Calculated properties

According to r2SCAN, Th$_{3}$Mn$_{2}$Ge$_{2}$O$_{4}$ (I4/mmm) has a volume of 17 Å³ per atom.
At the r2SCAN level, Pd$_{6}$Eu$_{2}$B (Fm$\bar{3}$m) shows a volume of 17 Å³ per atom.